compound  space group  case  functional  remark  result
scandium(III) telluride  C2/m  free carriers (electrons)  HSE06 + SOC  -  thermoelectric power at 900 K and a carrier density of 1e+18 cm⁻³ -10 μV/K; thermoelectric power at 900 K and a carrier density of 1e+19 cm⁻³ -98 μV/K; thermoelectric power at 900 K and a carrier density of 1e+20 cm⁻³ -224 μV/K; thermoelectric power at 900 K and a carrier density of 1e+21 cm⁻³ -83 μV/K
AgGaSeTe  Cc  holes in the valence band  r2SCAN + SOC  The undoped crystal's own electrons and holes change the coefficient by 10 μV/K or more up to 10¹⁸ per cm³ at 900 K, and the second set's often at heavier doping and lower temperature too. Those values hang on the gap, and on giving electrons and holes the same relaxation time. r2SCAN usually makes a gap too narrow. HSE06 gives these bands a gap of 1.20 eV  thermoelectric power at 900 K and a carrier density of 1e+18 cm⁻³ 408 μV/K; thermoelectric power at 900 K and a carrier density of 1e+19 cm⁻³ 435 μV/K; thermoelectric power at 900 K and a carrier density of 1e+20 cm⁻³ 257 μV/K; thermoelectric power at 900 K and a carrier density of 1e+21 cm⁻³ 118 μV/K
O6PdV2  C2/c  free carriers (electrons)  r2SCAN + SOC  The undoped crystal's own electrons and holes change the coefficient by 10 μV/K or more up to 10¹⁸ per cm³ at 600 K and up to 10¹⁹ at 900 K, and the second set's often at heavier doping and lower temperature too. Those values, of which some even have their sign reversed, hang on the gap, and on giving electrons and holes the same relaxation time. r2SCAN usually makes a gap too narrow. HSE06 gives these bands a gap of 1.99 eV  thermoelectric power at 900 K and a carrier density of 1e+18 cm⁻³ 148 μV/K; thermoelectric power at 900 K and a carrier density of 1e+19 cm⁻³ -239 μV/K; thermoelectric power at 900 K and a carrier density of 1e+20 cm⁻³ -365 μV/K; thermoelectric power at 900 K and a carrier density of 1e+21 cm⁻³ -179 μV/K
AsF3GaH2O4Rb  C2/c  free carriers (electrons)  r2SCAN + SOC  -  thermoelectric power at 900 K and a carrier density of 1e+18 cm⁻³ -561 μV/K; thermoelectric power at 900 K and a carrier density of 1e+19 cm⁻³ -364 μV/K; thermoelectric power at 900 K and a carrier density of 1e+20 cm⁻³ -178 μV/K
CaN2Sn  R-3m  holes in the valence band  HSE06 + SOC  -  thermoelectric power at 900 K and a carrier density of 1e+18 cm⁻³ 822 μV/K; thermoelectric power at 900 K and a carrier density of 1e+19 cm⁻³ 624 μV/K; thermoelectric power at 900 K and a carrier density of 1e+20 cm⁻³ 426 μV/K; thermoelectric power at 900 K and a carrier density of 1e+21 cm⁻³ 234 μV/K
B6Ba7O18Pd  R-3  holes in the valence band  r2SCAN + SOC  The holes are so heavy that they may hop rather than move in bands, which the calculation assumes  thermoelectric power at 900 K and a carrier density of 1e+18 cm⁻³ 824 μV/K; thermoelectric power at 900 K and a carrier density of 1e+19 cm⁻³ 625 μV/K; thermoelectric power at 900 K and a carrier density of 1e+20 cm⁻³ 427 μV/K; thermoelectric power at 900 K and a carrier density of 1e+21 cm⁻³ 228 μV/K
Ba2F4MoO3  Cc  holes in the valence band  r2SCAN + SOC  The holes are so heavy that they may hop rather than move in bands, which the calculation assumes  thermoelectric power at 900 K and a carrier density of 1e+18 cm⁻³ 843 μV/K; thermoelectric power at 900 K and a carrier density of 1e+19 cm⁻³ 644 μV/K; thermoelectric power at 900 K and a carrier density of 1e+20 cm⁻³ 446 μV/K; thermoelectric power at 900 K and a carrier density of 1e+21 cm⁻³ 246 μV/K